According to r²SCAN, Rb4ZrTiBi4 (space group I222) has an aggregate shear-wave velocity V<sub>S</sub> of 1.086 km/s and a θ<sub>D</sub> from the mean sound velocity of 102.4 K.

According to PET-OMat-S (machine-learned potential), Ag2CuInS4 (space group Aem2) has an aggregate shear-wave velocity V<sub>S</sub> of 1.460 km/s and a θ<sub>D</sub> from the mean sound velocity of 174.8 K.

At the GGA-PBEsol level, monoclinic Th<sub>4</sub>Si<sub>3</sub>GeSe<sub>4</sub> (space group C2/m) shows an aggregate shear-wave velocity V<sub>S</sub> of 2.604 km/s and a θ<sub>D</sub> from the mean sound velocity of 303.4 K.

At the r²SCAN level, monoclinic GaCuSeS (space group Cc) shows an aggregate shear-wave velocity V<sub>S</sub> of 2.660 km/s and a θ<sub>D</sub> from the mean sound velocity of 325.1 K.

At the r²SCAN level, tetragonal UAsSe (space group I4/mmm) shows an aggregate shear-wave velocity V<sub>S</sub> of 2.338 km/s and a θ<sub>D</sub> from the mean sound velocity of 271.2 K.

According to EAM (force field), monoclinic Ni<sub>5</sub>Pd<sub>4</sub>CoFe (space group Cm) has an aggregate shear-wave velocity V<sub>S</sub> of 2.198 km/s and a θ<sub>D</sub> from the mean sound velocity of 316.4 K.

According to MACE-MPA-0 (machine-learned potential), Sc3As2Se (space group C2/c) has an aggregate shear-wave velocity V<sub>S</sub> of 3.422 km/s and a θ<sub>D</sub> from the mean sound velocity of 410.9 K.

According to GGA-PBEsol, Ga4AlInN6 (space group R3) has an aggregate shear-wave velocity V<sub>S</sub> of 4.052 km/s and a θ<sub>D</sub> from the mean sound velocity of 589.4 K.

According to r²SCAN, monoclinic AlSc<sub>3</sub>In<sub>2</sub>N<sub>6</sub> (space group Pm) has an aggregate shear-wave velocity V<sub>S</sub> of 4.744 km/s and a θ<sub>D</sub> from the mean sound velocity of 696.6 K.

At the r²SCAN level, triclinic Zr<sub>2</sub>Hf<sub>4</sub>S<sub>3</sub> (space group P-1) shows an aggregate shear-wave velocity V<sub>S</sub> of 2.595 km/s and a θ<sub>D</sub> from the mean sound velocity of 319.8 K.

At the GFN1-xTB (tight binding) level, rhombohedral AlB<sub>6</sub>As<sub>7</sub> (space group R3) shows an aggregate shear-wave velocity V<sub>S</sub> of 4.366 km/s and a θ<sub>D</sub> from the mean sound velocity of 594.7 K.

At the MACE-MPA-0 (machine-learned potential) level, monoclinic Zn<sub>3</sub>CdMgSSe<sub>4</sub> (space group Cm) shows an aggregate shear-wave velocity V<sub>S</sub> of 2.149 km/s and a θ<sub>D</sub> from the mean sound velocity of 245.6 K.

According to SOGGA, monoclinic Hg<sub>3</sub>NBr<sub>3</sub> (space group Pm) has an aggregate shear-wave velocity V<sub>S</sub> of 0.851 km/s and a θ<sub>D</sub> from the mean sound velocity of 96.71 K.

At the MACE-MPA-0 (machine-learned potential) level, cubic Rh<sub>4</sub>Fe<sub>16</sub>Mo<sub>3</sub>Cr (space group P-43m) shows an aggregate shear-wave velocity V<sub>S</sub> of 3.462 km/s and a θ<sub>D</sub> from the mean sound velocity of 498.2 K.

According to SOGGA11, monoclinic SnGa<sub>2</sub>ZnN<sub>4</sub> (space group Pm) has an aggregate shear-wave velocity V<sub>S</sub> of 3.453 km/s and a θ<sub>D</sub> from the mean sound velocity of 496.4 K.

According to MACE-MPA-0 (machine-learned potential), monoclinic Al<sub>3</sub>Au<sub>3</sub>SeS<sub>5</sub> (space group Cm) has an aggregate shear-wave velocity V<sub>S</sub> of 2.101 km/s and a θ<sub>D</sub> from the mean sound velocity of 257.0 K.

According to PBE0-1/3, monoclinic ZnCd<sub>2</sub>MgS<sub>2</sub>O<sub>2</sub> (space group Pm) has an aggregate shear-wave velocity V<sub>S</sub> of 2.226 km/s and a θ<sub>D</sub> from the mean sound velocity of 285.9 K.

According to PET-OMAD-S (machine-learned potential), rhombohedral Au<sub>3</sub>Ag<sub>2</sub>Ca (space group R3m) has an aggregate shear-wave velocity V<sub>S</sub> of 1.701 km/s and a θ<sub>D</sub> from the mean sound velocity of 212.6 K.

According to GGA-PBEsol, tetragonal MnKF<sub>2</sub>Cl<sub>2</sub> (space group P4/mmm) has an aggregate shear-wave velocity V<sub>S</sub> of 2.979 km/s and a θ<sub>D</sub> from the mean sound velocity of 366.2 K.